compound, functional, calculated energy gap [eV], experimental value
D023 zirconium trialuminide, DFT (r2SCAN), 0.00, "band gap 0 eV (tetragonal, a metal, no gap)"